First-principles data

r2SCAN+rVV10 run on LiY2AgTe4 (P21) finished: cell volume V = 472.3 Å³, number of formula units Z = 2
DFT (r2SCAN) run on Pt3Cd2 (R32) finished: cell volume V (hexagonal axes) = 298.5 Å³, number of formula units Z = 3
DFT (r2SCAN) run on CuPd4O8 (R3m) finished: cell volume V (hexagonal axes, Z = 3) = 481.7 Å³
DFT (r2SCAN) run on HfVSi2O7 (C2) finished: cell volume V = 255.6 Å³, number of formula units Z = 2, volume per atom = 11.62 Å³
DFT (PBE) run on LiB2O3F (P21) finished: cell volume V = 117.3 Å³, number of formula units Z = 2
DFT (PBE) run on HgCdS2 (P4/mmm) finished: cell volume V = 85.45 Å³, number of formula units Z = 1
DFT-LDA run on Sn2GeSi (P3m1) finished: cell volume V = 109.6 Å³, number of formula units Z = 1
DFT (PBE) run on LiFe2Ga4 (I4/mmm) finished: cell volume V = 199.9 Å³, number of formula units Z = 2